r²SCAN+rVV10 predicts that cubic K4Ag18Te11 (Fm-3m, #225) has a total magnetic moment of 0.00 μB per formula unit.
r²SCAN+rVV10 predicts that YBi15O24 (Pm) has a total magnetic moment of 0.00 μB per formula unit.